Simulation summary

mBEEF gives rhombohedral GaZn₃ScO₆ [R3m] a conventional cell volume (hexagonal axes) of 387.5 Å³ and a number of atoms in the cell of 33. DFT (PBE) predicts that monoclinic Si₄Ge₃C [Pm] has a volume of the unit cell of 150.1 Å³ and a number of formula units Z of 1.